We ran HSE on La₃In₂ (Immm) and found that its volume of the unit cell is 326.9 Å³ and its number of atoms in the cell is 10.

When delta-HfN is calculated with r²SCAN, the volume of the unit cell is 92.64 Å³ and the number of atoms in the cell is 8.

We ran BEEF-vdW on InYGa (P-62m) and found that its volume of the unit cell (Z = 3) is 211.9 Å³.

When BaSrZr₂O₆ (Amm2) is calculated with AM05, the volume of the unit cell is 288.1 Å³ and the number of formula units Z is 2.

We ran r²SCAN on Sr₃Cd₂As₄ (C2/m) and found that its volume of the unit cell (Z = 2) is 483.8 Å³.

When SnPO₃F (P2₁/c) is calculated with vdW-DF-cx, the volume of the unit cell (24 atoms) is 336.2 Å³ and the volume per atom is 14.01 Å³.

We ran SevenNet-l3i5 (machine-learned potential) on YCuAs₂ (I4/mmm) and found that its volume of the unit cell (Z = 4) is 302.9 Å³ and its volume per atom is 18.93 Å³.

We ran r²SCAN+D3(BJ) on HfZr₅S₆ (P6̄2m) and found that its volume of the unit cell (Z = 1) is 233.7 Å³.

We ran r²SCAN+U on Li₂GeMo₃O₈ (P6₃mc) and found that its volume of the unit cell (28 atoms) is 284.2 Å³.

When Zr₃Co (Cmcm) is calculated with r²SCAN, the volume of the unit cell is 319.0 Å³ and the number of formula units Z is 4.

When Au₈In₂Bi (P1̄) is calculated with GGA-PBEsol, the volume of the unit cell (Z = 1) is 215.8 Å³.

When Rb2TaSCl5 (I4mm) is calculated with rev-vdW-DF2, the volume of the unit cell (Z = 2) is 498.1 Å³.

We ran r²SCAN on PrMg₈Zn₄ (I4/mmm) and found that its volume of the unit cell (Z = 2) is 523.1 Å³ and its volume per atom is 20.12 Å³.

We ran HSE on K₂FeGeTe₄ (I4̄2m) (remark: doubtful: the cell isn't fully relaxed) and found that its volume of the unit cell (Z = 2) is 534.5 Å³.

When NaHgMnF₆ (P2₁) is calculated with r²SCAN+U+rVV10, the volume of the unit cell (Z = 2) is 230.6 Å³.

When BaNi₂Sn₂ (C2/m) is calculated with r²SCAN+rVV10, the volume of the unit cell is 228.1 Å³ and the number of formula units Z is 2.

When NbGe2 (Cmcm) is calculated with r²SCAN, the volume of the unit cell is 201.0 Å³ and the number of formula units Z is 4.

We ran GFN1-xTB (tight binding) on SiGe₃ (P6̄m2) and found that its volume of the unit cell is 189.7 Å³ and its number of formula units Z is 2.

We ran PET-MAD-S 1.6 (machine-learned potential) on LuGa₂ (P6/mmm) (remark: doubtful: it relaxed to a cell whose proportions differ from the given one's by over 8%) and found that its volume of the unit cell (Z = 1) is 57.38 Å³ and its volume per atom is 19.13 Å³.

When In3GaTe4 (R-3m) is calculated with GGA-PBEsol, the volume of the unit cell (hexagonal axes, 24 atoms) is 672.4 Å³.

We ran GGA-PBEsol on WTi₂SiC₄ (Pm) and found that its volume of the unit cell (16 atoms) is 194.6 Å³ and its volume per atom is 12.16 Å³.

When Ca₂MgAsClI₂ (Pm) is calculated with GGA-PBEsol, the volume of the unit cell (7 atoms) is 250.9 Å³ and the volume per atom is 35.85 Å³.

We ran GGA-PBEsol on Sn6In6P2N (C2/m) and found that its volume of the unit cell is 717.5 Å³ and its number of atoms in the cell is 30.

When BeMg₃SeTe₃ (Amm2) is calculated with HSE, the volume of the unit cell is 460.7 Å³ and the number of atoms in the cell is 16.